Computed values

With r2SCAN, we obtain for Hf5Bi2N3 (R-3m) a unit cell volume (hexagonal axes) of 483.7 Å³ and a number of formula units Z of 3.